DFT results

1. Fe3Pd5 in Cmmm: r2SCAN with spin-orbit coupling, self-consistent self-consistent anisotropy constant K in r2SCAN 0.18 MJ/m³, self-consistent anisotropy energy per magnetic atom in r2SCAN 0.042 meV